Calculated properties

Compound	Symmetry	Method	Result
Pd₂Pt₈Rh	C2/m	r2SCAN	maximum ρλ over the transport axes 7.48 ×10⁻¹⁶ Ω m²; transport spin polarization P_t 6 %
MnNi4Zn7	P-1	r2SCAN	maximum ρλ over the transport axes 18.2 ×10⁻¹⁶ Ω m²
PtSb	P2₁/m	r2SCAN	maximum ρλ over the transport axes 12.4 ×10⁻¹⁶ Ω m²
FeRh₂Ti	P4/mmm	r2SCAN	maximum ρλ over the transport axes 14.5 ×10⁻¹⁶ Ω m²
Mg₃NbPd₄	P4/mmm	r2SCAN	maximum ρλ over the transport axes 13.1 ×10⁻¹⁶ Ω m²
Ba₂Cu₅Zn₁₂	R3̄m	r2SCAN	maximum ρλ over the transport axes 24.0 ×10⁻¹⁶ Ω m²
AgAu₂Ca	Pmmn	r2SCAN	maximum ρλ over the transport axes 17.0 ×10⁻¹⁶ Ω m²
B₄LaTa	P6/mmm	r2SCAN	maximum ρλ over the transport axes 30.4 ×10⁻¹⁶ Ω m²
AsBaBiZn	I4/mmm	r2SCAN+rVV10	maximum ρλ over the transport axes 150 ×10⁻¹⁶ Ω m²
Ag2Zn3Ga3	C2/m	r2SCAN	maximum ρλ over the transport axes 18.1 ×10⁻¹⁶ Ω m²
Al₈Co₄Hf	I4/mmm	r2SCAN	maximum ρλ over the transport axes 18.2 ×10⁻¹⁶ Ω m²
IrSn₂Sr	Cmcm	r2SCAN	maximum ρλ over the transport axes 29.3 ×10⁻¹⁶ Ω m²